Simulation summary

1. wurtzite-derived zinc silicon nitride: r²SCAN unit-cell volume (16 atoms) 164.7 Å³, volume per atom 10.29 Å³
2. TiHf₂SnO₈ [P3m1]: MACE-MPA-0+D3(BJ) (machine-learned potential) unit-cell volume 344.1 Å³, number of formula units Z 1
3. CoCu₂Ba₂O₂Se₂ [I4/mmm]: PET-OMat-S (machine-learned potential) (remark: doubtful: it relaxed to a cell whose proportions differ from the given one's by over 8%) unit cell volume 340.4 Å³, number of atoms in the cell 18
4. boron nitride [P6̄m2]: r2SCAN+rVV10 unit-cell volume (4 atoms) 35.24 Å³
5. TaTiCrO₆ [Cm]: r²SCAN unit cell volume 386.6 Å³, number of atoms in the cell 36
6. Li₃ClF₆ [Cm]: HSE06 conventional cell volume 227.2 Å³, number of formula units Z 2, volume per atom 11.36 Å³
7. MgAl [R-3m]: rev-vdW-DF2 unit cell volume (hexagonal axes) 120.1 Å³, number of atoms in the cell 6, volume per atom 20.01 Å³
8. GaNi₁₂Ge₃ [P4/mmm]: r²SCAN unit cell volume 176.6 Å³, number of formula units Z 1, volume per atom 11.04 Å³
9. Fe₅O₈ [F4̄3m]: r²SCAN volume of the unit cell 576.7 Å³, number of atoms in the cell 52
10. SnSiGe₂ [P4̄m2]: GFN1-xTB (tight binding) cell volume V 101.0 Å³, number of formula units Z 1
11. Rb3Ac3UTe8 [R-3m]: r2SCAN+rVV10 unit-cell volume (hexagonal axes) 2010 Å³, number of formula units Z 3
12. Sc₃Zn₆TlK₂O₁₂ [C2/m]: r²SCAN volume of the unit cell 620.6 Å³, number of formula units Z 2
13. TaLi₂NaTe₄ [P4̄2m]: r²SCAN unit cell volume 335.2 Å³, number of formula units Z 1
14. SnPb₃S₄ [Pm3̄m]: PBEsol unit cell volume (8 atoms) 202.0 Å³, volume per atom 25.24 Å³
15. Si₄SnGe₃ [P4̄3m]: PET-OMat-S (machine-learned potential) unit-cell volume 187.1 Å³, number of atoms in the cell 8
16. PdNb₂ [P4/nmm]: TPSS conventional cell volume (Z = 2) 102.5 Å³